Within DFT-r2SCAN, trigonal AlAmO6Te (space group P-31c) is found to have an energy above the convex hull of 0.0 meV atom⁻¹, an E_coh of 5.20 eV/atom, a theoretical density of 7.27 g cm⁻³ and a ΔH_f (incl. SOC) of -2.404 eV/atom.

triclinic Cr2Li5O10V3 (space group P-1) was studied in r²SCAN+U, where its energy above the convex hull equals 33 meV atom⁻¹ and its theoretical density equals 4.24 g cm⁻³.

FrRbHgF4 (space group I4mm) was studied in DFT-r2SCAN, where its energy above the convex hull equals 11 meV atom⁻¹, its theoretical density equals 6.33 g cm⁻³ and its ΔH_f (incl. SOC) equals -2.358 eV/atom.

Within DFT-r2SCAN, hexagonal F2Gd2OSe (space group P6_3/m) is found to have an energy above the convex hull of 0.0 meV atom⁻¹, an E_coh of 6.19 eV/atom and a theoretical density of 7.44 g cm⁻³.

trigonal CrF6LiZn (space group P-31c) was studied in r²SCAN+U, where its energy above the convex hull equals 0.0 meV atom⁻¹ and its theoretical density equals 4.19 g cm⁻³.

Within r²SCAN+rVV10, Sc7IrBr12 (space group R-3) is found to have an energy above the convex hull of 0.0 meV atom⁻¹, an E_coh of 4.48 eV/atom, a theoretical density of 4.54 g cm⁻³ and a ΔH_f (incl. SOC) of -1.733 eV/atom.

Within r²SCAN+rVV10, monoclinic AlAsSe3 (space group C2/m) is found to have an energy above the convex hull of 82 meV atom⁻¹, an E_coh of 3.47 eV/atom and a theoretical density of 4.25 g cm⁻³.

rhombohedral I6NpRb2 (space group R-3) was studied in r²SCAN+rVV10, where its energy above the convex hull equals 9 meV atom⁻¹, its E_coh equals 3.13 eV/atom, its theoretical density equals 4.86 g cm⁻³ and its ΔH_f (incl. SOC) equals -1.421 eV/atom.

rhombohedral Cs3I8PbTl3 (space group R-3m) was studied in r²SCAN+rVV10, where its energy above the convex hull equals 55 meV atom⁻¹, its E_coh equals 2.72 eV/atom, its theoretical density equals 4.87 g cm⁻³ and its ΔH_f (incl. SOC) equals -1.056 eV/atom.

Within r²SCAN+rVV10, orthorhombic Bi5Nb3O15 (space group Pnc2) is found to have an energy above the convex hull of 14 meV atom⁻¹, an E_coh of 5.42 eV/atom, a theoretical density of 8.03 g cm⁻³ and a ΔH_f (incl. SOC) of -2.029 eV/atom.

RbCuMoCl6 (space group C2) was studied in r²SCAN+U+rVV10, where its energy above the convex hull equals 40 meV atom⁻¹ and its theoretical density equals 3.01 g cm⁻³.

Within r²SCAN+rVV10, rhombohedral As4CdIn4S (space group R3m) is found to have an energy above the convex hull of 13 meV atom⁻¹, an E_coh of 3.16 eV/atom and a theoretical density of 5.44 g cm⁻³.